Computed values

Within r2SCAN+U, Nb₂VO₅ [P2₁] is found to have a volume of the conventional unit cell (32 atoms) of 370.9 Å³ and a volume per atom of 11.59 Å³.
Within DFT (r2SCAN), CsAlAsH [P3m1] is found to have a volume of the conventional unit cell of 99.16 Å³ and a number of atoms in the cell of 4.
Ba2GaO4 [I4/mmm] was studied in SevenNet-l3i5 (machine-learned potential), where its volume of the conventional unit cell equals 225.0 Å³ and its number of atoms in the cell equals 14.
Within HISS, ZrVRu₂ [Fm3̄m] is found to have a volume of the conventional unit cell (Z = 4) of 239.9 Å³ and a volume per atom of 14.99 Å³.
Within PBE+U, MnCu₄Ni₃O₈ [R3̄m] is found to have a volume of the conventional unit cell (hexagonal axes, 48 atoms) of 466.6 Å³.
Within DFT (PBEsol), NbRh₂Hg [Fmmm] is found to have a volume of the conventional unit cell of 250.0 Å³ and a number of formula units Z of 4.
Within r2SCAN+rVV10, LiZr₃SbTe₃ [P2₁/m] is found to have a volume of the conventional unit cell (Z = 2) of 429.8 Å³ and a volume per atom of 26.86 Å³.
Ti₃CuAl₂ [P3m1] was studied in PET-OMAD-S (machine-learned potential), where its volume of the conventional unit cell equals 92.90 Å³, its number of formula units Z equals 1 and its volume per atom equals 15.48 Å³.
LaLuAl2O6 [P4/mmm] was studied in DFT (PBE), where its volume of the conventional unit cell (Z = 1) equals 105.0 Å³.
NbMo3 [Fm-3m] was studied in DFT (r2SCAN), where its volume of the conventional unit cell (Z = 4) equals 257.9 Å³.
Ag3Rh [P63/mmc] was studied in DFT (r2SCAN), where its volume of the conventional unit cell equals 130.9 Å³ and its number of formula units Z equals 2.
Within hybrid DFT (HSE06), Cu2Al3 [I4/mmm] is found to have a volume of the conventional unit cell of 142.1 Å³, a number of formula units Z of 2 and a volume per atom of 14.21 Å³.
La2Rh4FeNiB2 [I4/mmm] was studied in DFT (r2SCAN), where its volume of the conventional unit cell equals 301.3 Å³ and its number of atoms in the cell equals 20.
Within DFT (PBEsol), Y₃TiO [Pm3̄m] is found to have a volume of the conventional unit cell (Z = 1) of 104.4 Å³.
Within GFN1-xTB (tight binding), W₃NbS₆Se₂ [P3m1] is found to have a volume of the conventional unit cell of 206.8 Å³ and a number of atoms in the cell of 12.
Within DFT (r2SCAN), Cu3Au-type MnPt₃ is found to have a volume of the conventional unit cell of 59.72 Å³ and a number of formula units Z of 1.